Computed values

ordered Sr0.5Ca0.5As (#189), hole-type charge carriers
functional: HSE06 + spin-orbit coupling
maximum PF/τ at 300 K with a Seebeck coefficient of at least 100 μV/K in magnitude: 2.9 ×10¹⁰ W/(m K² s)
maximum PF/τ at 600 K with a Seebeck coefficient of at least 100 μV/K in magnitude: 12 ×10¹⁰ W/(m K² s)

Cs4La3YS8 (#166)
functional: r2SCAN+rVV10
shortest Y–S distance: 2.80 Å
shortest La–S distance: 2.89 Å
shortest Cs–S distance: 3.49 Å